Calculated properties

At the DFT-r2SCAN level, AlNb3(PO4)6 (space group R3) shows an electron polaron level below the CBM of 1.56 eV, a self-trapping energy E_ST for electrons of 0.68 eV and an energy level below the CBM of an electron self-trapped on Nb of 1.56 eV.
At the DFT-r2SCAN level, bismuth orthosilicate (space group I-43d) shows an electron polaron level below the CBM of 2.69 eV and a self-trapping energy E_ST for electrons of 0.83 eV.
At the DFT-r2SCAN level, pyrochlore Lu2Ti2O7 (space group Fd-3m) shows an electron polaron level below the CBM of 1.58 eV, a self-trapping energy E_ST for electrons of 0.51 eV and an energy level below the CBM of an electron self-trapped on Ti of 1.58 eV.
According to DFT-r2SCAN, Hf3ZrO8 (space group P1) has an electron polaron level below the CBM of 1.35 eV, a self-trapping energy E_ST for electrons of 0.44 eV and a self-trapping energy E_ST of an electron polaron on a metal or metalloid atom of 0.44 eV.
According to DFT-r2SCAN, V2O3(SeO4)2 (space group C2/c) has an electron polaron level below the CBM of 1.19 eV and a self-trapping energy E_ST for electrons of 0.50 eV.